{"compound": "Cr2O3 (chromium oxide)", "space_group": "Pbca, #61", "system": "double counting: following, bands: r2scan, kelvin: 600, wavelength: 633", "observed": "Cr2O3 (hexagonal, R-3c): refractive index 2.55", "method": "r²SCAN+DMFT at 600 K with no U on the anions, paramagnetic, at long wavelengths", "long-wavelength refractive index from DMFT": 2.53}